First-principles data

formula  symmetry  case  functional  remark  result
Sb₂AsSe  Cm  -  r2SCAN+rVV10  -  worst-axis ρ0λ 22.0 ×10⁻¹⁶ Ω m²
NiAl₅  P4/mmm  -  r2SCAN  -  reflectivity (450 nm) 82 %; reflectivity (550 nm) 82 %; reflectivity (633 nm) 79 %; reflectivity (650 nm) 79 %
YFe₂Zn  R3m  -  r2SCAN  doubtful  lowest zone-centre optic mode frequency (negative when imaginary) 94.27 cm^-1
LiHgGaCl₄  C2/m  -  r2SCAN+rVV10  -  Bader volume averaged over Li sites 3.9 Å3; Bader volume averaged over Hg sites 41.3 Å3; Bader volume averaged over Ga sites 10.7 Å3; Bader volume averaged over Cl sites 32.7 Å3
P63/mcm Ti5Si3(0001) on Fd-3m C(111)  -  -  r2SCAN+rVV10  -  shortest nearest-neighbor distance across the interface 2.01 Å
Nd3FeO6  Cmc21  at 600 K  r2SCAN+U  -  κ_lat 2.4 W/(m K); lattice contribution to thermal conductivity in the isotopically pure limit 2.4 W/(m K); lattice contribution to the thermal conductivity with 100 nm grains 1.9 W/(m K); lattice thermal diffusivity 0.91 mm²/s; CV/V 2.61 MJ/(m³ K); specific-heat-weighted anharmonic phonon linewidth in percent of frequency 4.8
CuSiO3  Pmma  Si 2p3/2 core level  HSE06  -  EB referred to the valence-band maximum (VBM) 99.70 eV
amorphous Ge24Sb19Se43Te14  -  -  r2SCAN with HSE06's shift  a learned potential made the glass; this method failed a lab check: Tauc gap, between like materials  calculated Tauc band gap 1.08 eV